r2SCAN predicts that the (101) facet of CsAgF3 [I4/mcm, tetragonal] (terminated by half a plane of F, with half a plane of Ag, half a plane of F and CsF beneath) has a F surface-atom displacement along the outward normal, referenced to the slab center of -0.16 angstrom.

r2SCAN+U predicts that the (011) facet of inverse spinel magnesium ferrite [Imma, orthorhombic] (terminated by half a plane of Mg, with Fe beneath) has a Mg surface-atom displacement along the outward normal, referenced to the slab center of -0.14 angstrom.

r2SCAN gives the (101) facet of tetragonal pentatantalum trisilicide (Ta-terminated, with Si beneath) a Ta surface-atom displacement along the outward normal, referenced to the slab center of -0.36 angstrom.

r2SCAN+rVV10 gives the (001) surface of C14H16Ag2F6N6O8S2 [C2/m] (ending in O over 2 H) an O surface-atom displacement along the outward normal, referenced to the slab center of -0.21 angstrom.

r2SCAN gives the (210) facet of cubic Zn2Ti3O8 (terminated by O (out of TiO), with O, Zn, TiO3, Ti (out of TiO) and 3 O beneath) an O surface-atom displacement along the outward normal, referenced to the slab center of 0.12 angstrom.

r2SCAN gives the (112) surface of D022 NbAl3 [I4/mmm] (ending in NbAl3 over NbAl3) a Nb surface-atom displacement along the outward normal, referenced to the slab center of -0.07 angstrom.

r2SCAN predicts that the (011) facet of TiW [Pmmn, orthorhombic] (TiW-terminated, with TiW beneath) has a Ti surface-atom displacement along the outward normal, referenced to the slab center of -0.08 angstrom.

r2SCAN predicts that the (111) facet of OsAl [Pm-3m, cubic] (terminated by half a plane of Os, with Al beneath) has an Os surface-atom displacement along the outward normal, referenced to the slab center of -0.54 angstrom.

r2SCAN gives the (001) facet of tantalum disilicide [I4/mmm, tetragonal] (Si-terminated, with Ta beneath) a Si surface-atom displacement along the outward normal, referenced to the slab center of -0.28 angstrom.

r2SCAN+U predicts that the (0001) facet of MgNiO3 [R-3, rhombohedral] (Mg-terminated, with 3 O beneath) has a Mg surface-atom displacement along the outward normal, referenced to the slab center of -1.01 angstrom.

r2SCAN gives the (0001) facet of Ba6NiPd [P-31c, trigonal] (terminated by half a plane of Pd, with 3 Ba beneath) a Pd surface-atom displacement along the outward normal, referenced to the slab center of -0.41 angstrom.

r2SCAN gives the (001) surface of CuWO4 [P-1] (ending in O over Cu) an O surface-atom displacement along the outward normal, referenced to the slab center of -0.08 angstrom.